DFT-r2SCAN run on Lu2BeO4 in Fddd, #70 finished: conventional cell volume = 651.3 Å³, number of atoms in the cell = 56
MACE-MPA-0+D3(BJ) (machine-learned potential) run on AuGaSTe in Cc, #9 finished: unit cell volume (Z = 4) = 398.0 Å³